DFT results

We ran optPBE-vdW on NiRhVTa5 [No. 1] (P1 order with 58% unlike pairs) (remark: doubtful: it includes the strain energy of another functional's geometry) and found that its energy relative to the Pmm2 order is 3.640 meV/atom.
We ran r2SCAN on Mg2HgZnSeTe3 [Amm2] and found that its energy relative to the Pmm2 order is -22.31 meV/atom.